Computed values

- SnHgF6 [R-3]: r²SCAN D_calc 5.92 g/cm³, energy relative to competing phases -32 meV/atom, E_coh 3.42 eV per atom
- GdFeH6 [R-3m]: r²SCAN D_calc 5.88 g/cm³, energy relative to competing phases 78 meV/atom, E_coh 3.10 eV per atom
- BaRb4As2Se [I4/mcm]: r2SCAN+rVV10 atomic volume 35 A^3/atom
- ZnCuKP4 [Fdd2]: PBE D_calc 3.53 g/cm³, energy relative to competing phases 43 meV/atom, E_coh 3.05 eV per atom, electronic density of states at the Fermi level N(EF) 0.08 per eV per atom